| Formula | Symmetry | System | Functional | Result |
|---|---|---|---|---|
| rhombohedral ScPd₂Ga₄ | R3̄m | - | PBEsol+DMFT | Sommerfeld parameter γ 6.062 mJ/(mol K²) |
| trigonal Sr₆Mg₃Cd₁₂As₁₄ | P3̄ | element: Mg | a learned potential, harmonic, at constant volume, without any electrons' part, on a structure that the potential relaxed and DFT didn't | harmonic phonon heat capacity at 298 K calculated with a machine-learned potential 840 J/(mol K) |
| tetragonal VWFe₂ | P4/mmm | - | DFT (r2SCAN) | energy above the convex hull 198 meV/atom; cohesive energy E_c 5.40 eV per atom; DOS(E_F) 0.79 per eV per atom; unrenormalized Sommerfeld coefficient γ_0 7.48 mJ/(mol K²); density ρ 10.95 g/cc; DFT+SOC formation energy 0.096 eV per atom |
| hexagonal HfMn₆Ge₆ | P6/mmm | - | DFT (r2SCAN) | Cp at room temperature 308 J/(mol K); specific heat c at room temperature 0.326 J g⁻¹ K⁻¹; molar electronic heat capacity C_e 3 J/(mol K) |